DFT results

## RbNaAu (space group Pnma)
r²SCAN results
volume of the conventional unit cell: 399.0 Å³
number of formula units Z: 4

## cesium silver bismuth chloride double perovskite
r²SCAN results
volume of the conventional unit cell: 1265 Å³
number of formula units Z: 4

## TcAg₂Zn (space group P4/nmm)
r²SCAN results
volume of the conventional unit cell (Z = 10): 626.8 Å³
volume per atom: 15.67 Å³

## TiWMoC₂ (space group R3m)
GGA-PBEsol results
volume of the conventional unit cell (hexagonal axes): 171.7 Å³
number of atoms in the cell: 15

## FeOCl·H₂O (space group P2₁)
r²SCAN results
volume of the conventional unit cell (12 atoms): 167.2 Å³

## Au₅Ag₄In₂ (space group Pbam)
SevenNet-l3i5 (machine-learned potential) results
volume of the conventional unit cell: 423.4 Å³
number of formula units Z: 2

## zinc-blende tin carbide
PET-OMAD-S+D3(BJ) (machine-learned potential) results
volume of the conventional unit cell: 124.9 Å³
number of formula units Z: 4

## rock-salt sodium chloride
PET-OMat (a learned potential that was trained on PBE), at its own relaxed structure and not DFT's results
volume of the conventional unit cell (Z = 4): 184.9 Å³
volume per atom: 23.11 Å³

## ZrAuGa2 (space group P4/mmm)
r²SCAN results
volume of the conventional unit cell: 69.81 Å³
number of atoms in the cell: 4

## TiRuP (space group Pnma)
r²SCAN results
volume of the conventional unit cell (12 atoms): 164.3 Å³

## silver bismuth selenide (space group P4/mmm)
revPBE+D3(BJ) results
volume of the conventional unit cell: 96.07 Å³
number of atoms in the cell: 4

## ordered Ge₀.₁₂₅Si₀.₈₇₅ (space group Pmm2)
LDA results
volume of the conventional unit cell (8 atoms): 158.5 Å³

## Fe2O(AsO4) (space group C2/m)
r2SCAN+U results
volume of the conventional unit cell: 386.9 Å³
number of atoms in the cell: 32

## Li₂CrO₃ (space group P-1)
r2SCAN+U results
volume of the conventional unit cell (Z = 6): 349.2 Å³
volume per atom: 9.700 Å³

## Heusler TaCo₂Al
GGA-PBEsol results
volume of the conventional unit cell (16 atoms): 204.2 Å³
volume per atom: 12.76 Å³

## Sc₂RuAl (space group Fm-3m)
WC results
volume of the conventional unit cell (16 atoms): 277.5 Å³